{"formula": "AlSb", "sg": "F-43m", "xc": "WC", "unit-cell volume [Å³]": 236.2, "number of formula units Z": 4}
{"formula": "W3SeO12", "sg": "Pmm2", "xc": "r²SCAN", "volume of the conventional unit cell [Å³]": 215.2, "number of atoms in the cell": 16, "volume per atom [Å³]": 13.45}
{"formula": "Zr2Al3", "sg": "P4/m", "xc": "GGA-PBEsol", "unit-cell volume [Å³]": 182.0, "number of atoms in the cell": 10}
{"formula": "NaVO3", "sg": "Pnma", "xc": "GGA-PBE", "unit cell volume (20 atoms) [Å³]": 294.4}
{"formula": "K2Na2SSe", "sg": "P4mm", "xc": "r²SCAN", "volume of the conventional unit cell [Å³]": 163.8, "number of atoms in the cell": 6, "volume per atom [Å³]": 27.30}
{"formula": "Ba2MgIrO6", "sg": "P63mc", "xc": "r²SCAN", "unit cell volume [Å³]": 276.4, "number of formula units Z": 2, "volume per atom [Å³]": 13.82}
{"formula": "Zr3In2Zn", "sg": "P4/mmm", "xc": "r2SCAN+SOC", "cell volume [Å³]": 124.3, "number of formula units Z": 1, "volume per atom [Å³]": 20.71}
{"formula": "KRuIrSb2", "sg": "P4/nmm", "xc": "r²SCAN", "cell volume (Z = 2) [Å³]": 255.2}
{"formula": "V3Al", "sg": "P4/mmm", "xc": "LDA", "volume of the unit cell (Z = 1) [Å³]": 52.26}
{"formula": "simple cubic Sn", "xc": "LDA", "conventional cell volume [Å³]": 26.98, "number of atoms in the cell": 1}
{"formula": "AuCd2Ga", "sg": "R3m", "xc": "AM05", "unit-cell volume (hexagonal axes, Z = 3) [Å³]": 255.1}
{"formula": "Al4P3Sb", "sg": "R3m", "xc": "rev-vdW-DF2", "volume of the conventional unit cell (hexagonal axes) [Å³]": 549.2, "number of formula units Z": 3}
{"formula": "PdPS", "sg": "Pbcn", "xc": "r2SCAN+rVV10", "cell volume [Å³]": 434.4, "number of atoms in the cell": 24}
{"formula": "Ti2Te2S", "sg": "R-3m", "xc": "r2SCAN+rVV10", "volume of the conventional unit cell (hexagonal axes) [Å³]": 331.2, "number of atoms in the cell": 15, "volume per atom [Å³]": 22.08}
{"formula": "KScTe4", "sg": "P4/nbm", "xc": "LDA", "cell volume V [Å³]": 363.4, "number of formula units Z": 2, "volume per atom [Å³]": 30.28}
{"formula": "Zn6HgS6Se", "sg": "R3m", "xc": "Hartree-Fock", "cell volume V (hexagonal axes) [Å³]": 969.8, "number of atoms in the cell": 42}
{"formula": "HfMn6Sn6", "sg": "P6/mmm", "xc": "r²SCAN", "cell volume V [Å³]": 242.8, "number of formula units Z": 1}
{"formula": "Zn2TiO4", "sg": "Pnma", "xc": "r²SCAN", "volume of the unit cell (28 atoms) [Å³]": 379.4, "volume per atom [Å³]": 13.55}
{"formula": "NbSe2F", "sg": "Amm2", "xc": "GGA-PBEsol", "cell volume V (Z = 4) [Å³]": 426.2, "volume per atom [Å³]": 26.63}
{"formula": "rhombohedral TiF3", "xc": "LDA", "cell volume (hexagonal axes, Z = 6) [Å³]": 341.3, "volume per atom [Å³]": 14.22}
{"formula": "BaPdP", "sg": "P63/mmc", "xc": "WC", "unit cell volume [Å³]": 142.5, "number of atoms in the cell": 6}
{"formula": "ZnAl2GeO6", "sg": "R3", "xc": "rigid-ion Morse (force field)", "unit cell volume (hexagonal axes, 30 atoms) [Å³]": 269.9}
{"formula": "LiHoSe2", "sg": "R-3m", "xc": "GGA-PBEsol", "conventional cell volume (hexagonal axes, 12 atoms) [Å³]": 264.2}
{"formula": "Zn4Cu", "sg": "I4/mmm", "xc": "HSE06", "unit cell volume [Å³]": 141.7, "number of formula units Z": 2}